DFT results

| Formula | Space group | Method | Result |
|---|---|---|---|
| MoO2Cl2·H2O | Pmn21 | r2SCAN | volume of the unit cell (Z = 2) 251.7 Å³ |
| CuAu-I ordered InGaAs2 | P-4m2 | PBE+D4 | volume of the unit cell 103.3 Å³; number of formula units Z 1 |
| CsKNb2O6 | R3m | r2SCAN+D3(BJ)-ATM | volume of the unit cell (hexagonal axes) 419.3 Å³; number of formula units Z 3; volume per atom 13.98 Å³ |
| TaZrTe3S | Pm | PBE+D3(BJ) | volume of the unit cell (Z = 1) 152.0 Å³ |
| Te2SO7 | Pmn21 | r2SCAN+D4 | volume of the unit cell 287.8 Å³; number of atoms in the cell 20 |
| VPdAl2 | P4/mmm | vdW-DF2 | volume of the unit cell (Z = 1) 60.67 Å³; volume per atom 15.17 Å³ |
| CaPd4In2Sn | R-3m | r2SCAN | volume of the unit cell (hexagonal axes) 442.6 Å³; number of atoms in the cell 24 |
| C30H24N10O2 | P-1 | r2SCAN+rVV10 | volume of the unit cell 623.0 Å³; number of atoms in the cell 66 |